Calculated properties

Compound & Case & Method & Remark & Result \\
\hline
non-crystalline GeO2 & ruthenium replacing germanium & HSE06 & this method failed its lab check; a learned potential made the glass; often metastable & standard deviation of the (-1/-2) charge transition level above the VBM across sites 0.23 eV \\
amorphous Zr2Al2O7 & interstitial O & HSE06 & this method failed its lab check; a learned potential made the glass & standard deviation of the (+1/0) charge transition level above the VBM across sites 0.26 eV; standard deviation of the (0/-1) charge transition level above the VBM across sites 0.23 eV; standard deviation of the (-1/-2) charge transition level above the VBM across sites 0.28 eV; standard deviation of the (0/-2) charge transition level above the VBM across sites 0.23 eV \\
amorphous Si4O5N2 & interstitial Na & HSE06 & this method failed its lab check in oxides; a learned potential made the glass; HSE06 spreads holes too much in silica; the carrier often lies away from the defect & standard deviation of the (+1/0) charge transition level above the VBM across sites 0.92 eV \\
non-crystalline ZrSiO4 & titanium replacing zirconium & HSE06 & this method failed its lab check; a learned potential made the glass; the carrier often lies away from the defect & standard deviation of the (-1/-2) charge transition level above the VBM across sites 0.21 eV \\
non-crystalline WO3 & tantalum replacing tungsten & HSE06 & this method failed its lab check; a learned potential made the glass; the carrier often lies away from the defect & standard deviation of the (-1/-2) charge transition level above the VBM across sites 0.30 eV; standard deviation of the (-2/-3) charge transition level above the VBM across sites 0.18 eV \\
non-crystalline As2Se3 & electrons trapped by the film itself & HSE06 & this method missed its lab check; a learned potential made the glass & standard deviation of the (0/-1) charge transition level above the VBM across sites 0.21 eV; standard deviation of the (-1/-2) charge transition level above the VBM across sites 0.15 eV; standard deviation of the (0/-2) charge transition level above the VBM across sites 0.12 eV \\